Calculated properties

Task: estimate the r²SCAN result for Ca7Ge2NbN9 in P21/m.
Answer: m_h* (∥ b) 0.78 m₀, m_h* along [10−1] 2.5 m₀ and m*_h (21° off [101]) 24 m₀